| formula | symmetry | case | functional | result |
|---|---|---|---|---|
| NaGaCr2O8 | #12 | holes in the valence band | r2SCAN + SOC | S at carrier concentration 1e+18 cm⁻³ and T = 600 K 757 μV K⁻¹; S at carrier concentration 1e+19 cm⁻³ and T = 600 K 559 μV K⁻¹; S at carrier concentration 1e+20 cm⁻³ and T = 600 K 360 μV K⁻¹; S at carrier concentration 1e+21 cm⁻³ and T = 600 K 164 μV K⁻¹ |
| Au5SbS4 | P-1 | - | r2SCAN+rVV10 | mean atomic volume 23.4 Å^3/atom |
| C16H14N2O4S | P-1 | - | r2SCAN+rVV10 | mean atoms-in-molecules (AIM) charge on C 0.20 e; mean atoms-in-molecules (AIM) charge on H 0.12 e; mean atoms-in-molecules (AIM) charge on O -1.30 e; mean atoms-in-molecules (AIM) charge on N -1.39 e; mean atoms-in-molecules (AIM) charge on S 3.16 e |
| V2MoCr3 | #65 | - | DFT (r2SCAN) | shortest V–Cr distance 2.53 Å; shortest Mo–Cr distance 2.57 Å |
| Ba3Ga2 | #15 | - | DFT (r2SCAN) | Ba 5d partial density of states at the Fermi level per eV per Ba atom 0.46; Ga 4s partial density of states at the Fermi level per eV per Ga atom 0.008; Ga 4p partial density of states at the Fermi level per eV per Ga atom 0.47 |
| C4H3BrN2 | P21/c | - | PET-OMat-S+D3(BJ) (machine-learned potential) | minimum optical phonon frequency ω_min at the Γ point (imaginary modes negative) -34.04 1/cm |
| LiLaCuGe2 | I-4m2 | (103) surface | DFT (r2SCAN) | r2SCAN energy change on adsorption of NH3 without dissociation -0.76 eV |
| V8GaC4 | C2/m | - | DFT (r2SCAN) | intraband plasma energy at the r2SCAN level 2.39 eV; r2SCAN resistivity of a square wire of width 8 nm at 300 K 76.9 μΩ cm; r2SCAN electron-phonon resistivity at 77 K in the Ziman approximation 8.98 μΩ cm; r2SCAN Drude scattering time τ at 300 K 8.5 fs; phonon-limited temperature coefficient of resistivity α (300 K) 0.416 % per K; resistivity anisotropy ρ_max/ρ_min (r2SCAN) 2.37 |